{"formula": "tetragonal TiCo2Al2", "sg": "I4/mmm", "xc": "PBEsol+DMFT", "Sommerfeld coefficient [mJ/(mol K²)]": 34.535}
{"formula": "tetragonal Ni4Cu3", "sg": "I4/mmm", "case": "biaxially strained by -1.5% in the (001) plane", "xc": "PBEsol+DMFT", "Sommerfeld coefficient [mJ/(mol K²)]": 61.054}
{"formula": "monoclinic CoCu3Au4In4", "sg": "P2/m", "xc": "PBEsol+DMFT", "Sommerfeld coefficient [mJ/(mol K²)]": 15.82}
{"formula": "MgNi2As", "sg": "Cmcm", "case": "(010) surface, 4.8 Å film", "xc": "PBEsol+DMFT", "Sommerfeld coefficient [mJ/(mol K²)]": 7.112}
{"formula": "cubic TiMn2Ga", "sg": "Fm-3m", "case": "biaxially strained by -2.4% in the (001) plane", "xc": "PBEsol+DMFT", "Sommerfeld coefficient [mJ/(mol K²)]": 60.08}
{"formula": "W3Co2Al3", "sg": "P-62m", "xc": "PBEsol+DMFT", "Sommerfeld coefficient [mJ/(mol K²)]": 9.464}
{"formula": "orthorhombic TiV2WN2", "sg": "Imm2", "xc": "PBEsol+DMFT", "Sommerfeld coefficient [mJ/(mol K²)]": 13.248}
{"formula": "orthorhombic MoZr2N", "sg": "Immm", "xc": "PBEsol+DMFT", "Sommerfeld coefficient [mJ/(mol K²)]": 7.428}
{"formula": "orthorhombic TiAuAl", "sg": "Cmcm", "xc": "PBEsol+DMFT", "Sommerfeld coefficient [mJ/(mol K²)]": 12.897}
{"formula": "orthorhombic HfTiCN", "sg": "Pmma", "xc": "PBEsol+DMFT", "Sommerfeld coefficient [mJ/(mol K²)]": 4.256}
{"formula": "L10 AuPd", "sg": "P4/mmm", "xc": "PBEsol+DMFT", "Sommerfeld coefficient [mJ/(mol K²)]": 2.680}
{"formula": "cubic TiSi", "sg": "P2_13", "case": "lattice fixed to that of MnSi", "xc": "PBEsol+DMFT", "Sommerfeld coefficient [mJ/(mol K²)]": 4.490}